First-principles data

TlSrMnBr₅ (space group C2/c)
functional: r2SCAN+U+rVV10
normalized first moment of the occupied Br 4p projected density of states about the VBM: -1.36 eV

CsKSb (space group Pnma)
functional: r2SCAN+rVV10
lattice thermal conductivity along the a axis at room temperature from the Boltzmann transport equation with r2SCAN: 0.38 W/m-K
BTE-calculated b-direction phonon thermal conductivity κph at room temperature in r2SCAN: 0.43 W/m-K
lattice thermal conductivity κL in the c direction at room temperature from the phonon BTE with the r2SCAN functional: 0.47 W/m-K
mean free path above which phonons carry half of the heat at room temperature (Boltzmann transport, r²SCAN): 14.6 nm
lattice contribution to the thermal conductivity at room temperature (directional average, single isotope per element, r2SCAN + BTE): 0.43 W/m-K
Γ_4ph/Γ_total of heat-carrying phonons at room temperature (r2SCAN, BTE): 13.3 %

LaCePt8 (space group P4/mmm), 1 + 1 superlattice
functional: SevenNet-l3i5 (machine-learned potential)
cell volume per atom: 19.4 Å^3/atom

Sn₂Se₃S (space group P1̄)
functional: r2SCAN+rVV10
distance to the convex hull: 10 meV atom⁻¹
crystal binding energy relative to isolated atoms: 3.47 eV atom⁻¹
D_calc: 5.39 g cm⁻³
formation enthalpy with spin-orbit coupling: -0.448 eV atom⁻¹

NaNiAsO₄ (space group R3̄), N replacing O (N_O) (3-fold site), substituted fraction x = 1/24
functional: DFT (r2SCAN)
lattice parameter a: 4.943 Å
c-axis length: 26.35 Å
mean separation between the doped site and its nearest neighbour (NN): 1.787 Å
ΔV/V (per-atom volumes): -0.278 %

CaMnGe (space group P4/nmm)
functional: DFT (r2SCAN)
formation energy: -0.62 eV atom⁻¹

FeCo₈ (space group I4/mmm)
functional: DFT (r2SCAN)
D_calc: 8.77 g cm⁻³
crystal binding energy relative to isolated atoms: 4.77 eV atom⁻¹
DOS at the Fermi level: 0.83 per eV per atom

ScNiP (space group P2₁/m)
functional: DFT (r2SCAN)
Sc 3d partial density of states at the Fermi level per eV per Sc atom: 0.23
Ni 3d partial density of states at the Fermi level per eV per Ni atom: 0.20
P 3p partial density of states at the Fermi level per eV per P atom: 0.071